First-principles data

## triclinic Li2Cs2GeS4 (P-1)
r2SCAN+rVV10 results
Cs 5p orbital occupancy per atom: 6.0
cesium 5p band centre (filled states only, valence band top at zero): -7.54 eV
Ge 4s orbital occupancy per atom: 1.2
germanium 4s band centre (filled states only, valence band top at zero): -9.40 eV
Ge 4p orbital occupancy per atom: 2.2
S 3p orbital occupancy per atom: 5.0

## monoclinic NiBiSr2O6 (P21/c)
r2SCAN+U results
O 2p orbital occupancy per atom: 5.1
band center ε_2p − EF of occupied O states: -2.27 eV

## orthorhombic PtPdMg (Pnma)
DFT-r2SCAN results
Pd 4d orbital occupancy per atom: 9.5
band center ε_4d − EF of occupied Pd states: -2.72 eV
Pt 5d orbital occupancy per atom: 9.3
band center ε_5d − EF of occupied Pt states: -2.95 eV

## orthorhombic Al5Ga4Zn (Pmmm)
DFT-r2SCAN results
Al 3p orbital occupancy per atom: 2.0
band center ε_3p − EF of occupied Al states: -4.76 eV

## C5H6N4O4 (P21/c)
r2SCAN+rVV10 results
N 2p orbital occupancy per atom: 2.5
nitrogen 2p band centre (filled states only, valence band top at zero): -5.37 eV

## SrMgZrPt2 (I-4m2)
DFT-r2SCAN results
Zr 4d orbital occupancy per atom: 3.2
band center ε_4d − EF of occupied Zr states: -2.64 eV
Pt 5d orbital occupancy per atom: 9.2
band center ε_5d − EF of occupied Pt states: -3.75 eV

## tetragonal GaPd5As (P4/mmm)
DFT-r2SCAN results
As 4s orbital occupancy per atom: 1.5
band center ε_4s − EF of occupied As states: -12.50 eV
As 4p orbital occupancy per atom: 3.5
band center ε_4p − EF of occupied As states: -4.92 eV

## orthorhombic ZnTiZrN (Cmcm)
DFT-r2SCAN results
Zr 4d orbital occupancy per atom: 3.2
band center ε_4d − EF of occupied Zr states: -2.35 eV
Ti 3d orbital occupancy per atom: 2.7
band center ε_3d − EF of occupied Ti states: -2.74 eV
Zn 3d orbital occupancy per atom: 9.9
band center ε_3d − EF of occupied Zn states: -7.30 eV